DFT results

| Compound | Space group | Theory | Result |
|---|---|---|---|
| tetragonal BiSbO$_4$ | P$\bar{4}$m2 | PBE | volume of the conventional unit cell 79.78 Å³; number of atoms in the cell 6; volume per atom 13.30 Å³ |
| orthorhombic Ag$_5$PO$_4$ | Pmn2$_1$ | r2SCAN | volume of the conventional unit cell 554.0 Å³; number of atoms in the cell 40 |
| orthorhombic TiCu$_2$S$_2$Te | Imm2 | r2SCAN | volume of the conventional unit cell (Z = 2) 253.4 Å³ |
| Na2MnGe2Se6 | I4/mcm | PBE | volume of the conventional unit cell 1217 Å³; number of atoms in the cell 44 |
| HfCoZnIn | Imm2 | HSE06 | volume of the conventional unit cell 127.3 Å³; number of formula units Z 2 |
| tetragonal GaZn$_2$Hf$_2$ | P4/mbm | PBEsol | volume of the conventional unit cell 170.6 Å³; number of atoms in the cell 10 |
| Hf4Zr2S3 | P-1 | r2SCAN+D3(BJ) | volume of the conventional unit cell (Z = 1) 174.3 Å³; volume per atom 19.37 Å³ |
| Sb | Im-3m | WC | volume of the conventional unit cell 51.87 Å³; number of atoms in the cell 2; volume per atom 25.93 Å³ |
| monoclinic Cu$_4$MgCaSr$_2$P$_4$ | C2/m | PET-OMAD-S (machine-learned potential) | volume of the conventional unit cell 436.0 Å³; number of formula units Z 2 |
| trigonal ZrMg$_2$N$_2$ | P$\bar{3}$m1 | HSE06 | volume of the conventional unit cell 67.97 Å³; number of formula units Z 1 |
| TaNbSe2Te2 | P-6m2 | PBE+D3(BJ) | volume of the conventional unit cell 139.1 Å³; number of atoms in the cell 6 |
| cubic InAl$_3$P$_4$ | P$\bar{4}$3m | PET-OMAD-S (machine-learned potential) | volume of the conventional unit cell 172.6 Å³; number of formula units Z 1 |
| NaInBr2 | Fd-3m | r2SCAN+rVV10 | volume of the conventional unit cell 1953 Å³; number of formula units Z 16 |
| ScHfCu | P4/nmm | PET-MAD-S 1.6 (machine-learned potential) | volume of the conventional unit cell 114.9 Å³; number of formula units Z 2 |
| Sc4Ti3WN8 | Pmmn | r2SCAN | volume of the conventional unit cell 329.3 Å³; number of formula units Z 2; volume per atom 10.29 Å³ |
| tetragonal In$_6$PdCa | P4/mmm | PBEsol | volume of the conventional unit cell 198.7 Å³; number of formula units Z 1; volume per atom 24.83 Å³ |